With PBEsol+DMFT, we obtain for Sc6Ru3Pd2 (Immm, orthorhombic) a coefficient of the T-linear term in the electronic heat capacity of 13.30 mJ/(mol K²).
With PBEsol+DMFT, we obtain for Ni3In (0001) (P6_3/mmc, hexagonal) (8.3 Å thick layer) a coefficient of the T-linear term in the electronic heat capacity of 52.08 mJ/(mol K²).
With PBEsol+DMFT, we obtain for MgVN2 (R-3m, rhombohedral) a coefficient of the T-linear term in the electronic heat capacity of 10.304 mJ/(mol K²).
Calculations on beta′-TiCu4 ((001) plane strained biaxially by +1.5%) with PBEsol+DMFT yield a coefficient of the T-linear term in the electronic heat capacity of 7.025 mJ/(mol K²).
With PBEsol+DMFT, we obtain for MoTa2W3 (P-3m1, trigonal) a coefficient of the T-linear term in the electronic heat capacity of 6.438 mJ/(mol K²).
Calculations on Ni8As2P (C2/m, monoclinic) with PBEsol+DMFT yield a coefficient of the T-linear term in the electronic heat capacity of 14.27 mJ/(mol K²).
Calculations on YRu (P6_3/mmc, hexagonal) with PBEsol+DMFT yield a coefficient of the T-linear term in the electronic heat capacity of 2.136 mJ/(mol K²).
With PBEsol+DMFT, we obtain for WMoPt2 (Cmmm, orthorhombic) a coefficient of the T-linear term in the electronic heat capacity of 8.488 mJ/(mol K²).
With PBEsol+DMFT, we obtain for ScHfIrCo (F-43m, cubic) (under biaxial strain of +2% in the (110) plane, other dimensions fixed) a coefficient of the T-linear term in the electronic heat capacity of 16.564 mJ/(mol K²).
Calculations on Zr2Ta2CoIrSi4 (C222, orthorhombic) with PBEsol+DMFT yield a coefficient of the T-linear term in the electronic heat capacity of 29.62 mJ/(mol K²).
With PBEsol+DMFT, we obtain for Na2CuSbS4 (Pmm2) a coefficient of the T-linear term in the electronic heat capacity of 15.240 mJ/(mol K²).
With PBEsol+DMFT, we obtain for MgNiPtZn (F-43m, cubic) a coefficient of the T-linear term in the electronic heat capacity of 5.560 mJ/(mol K²).
Calculations on gamma-MoC (P-6m2, hexagonal) with PBEsol+DMFT yield a coefficient of the T-linear term in the electronic heat capacity of 1.028 mJ/(mol K²). In the lab, MoC (phase not stated) shows a Sommerfeld coefficient of 4.4 mJ/(mol K²) (nearly stoichiometric, composition closest to 1:1).
With PBEsol+DMFT, we obtain for L12 VRh3 a coefficient of the T-linear term in the electronic heat capacity of 6.428 mJ/(mol K²).
With PBEsol+DMFT, we obtain for NiAu3In (I4mm, tetragonal) (pressure: 5 GPa) a coefficient of the T-linear term in the electronic heat capacity of 8.905 mJ/(mol K²).
Calculations on YCoSi (P4/nmm, tetragonal) with PBEsol+DMFT yield a coefficient of the T-linear term in the electronic heat capacity of 4.080 mJ/(mol K²).
Calculations on CsCl-type RhAl (+1% axial strain in the [110] direction) with PBEsol+DMFT yield a coefficient of the T-linear term in the electronic heat capacity of 1.214 mJ/(mol K²).
Calculations on Ni4Pd (Immm, orthorhombic) with PBEsol+DMFT yield a coefficient of the T-linear term in the electronic heat capacity of 126.60 mJ/(mol K²).
Calculations on Ni2AlB2 (Cmmm, orthorhombic) with PBEsol+DMFT yield a coefficient of the T-linear term in the electronic heat capacity of 2.970 mJ/(mol K²).
With PBEsol+DMFT, we obtain for CoWAs2 (P6_3/mmc, hexagonal) a coefficient of the T-linear term in the electronic heat capacity of 6.496 mJ/(mol K²).
With PBEsol+DMFT, we obtain for Ti5Fe4Ir (P4/mmm) a coefficient of the T-linear term in the electronic heat capacity of 26.78 mJ/(mol K²).
With PBEsol+DMFT, we obtain for CoPtPd2 (Pmm2, orthorhombic) a coefficient of the T-linear term in the electronic heat capacity of 85.20 mJ/(mol K²).
Calculations on Pd3Sb2Sn3 (R-3m) with PBEsol+DMFT yield a coefficient of the T-linear term in the electronic heat capacity of 8.320 mJ/(mol K²).
With PBEsol+DMFT, we obtain for RhIn2 (P4/mmm) a coefficient of the T-linear term in the electronic heat capacity of 3.552 mJ/(mol K²).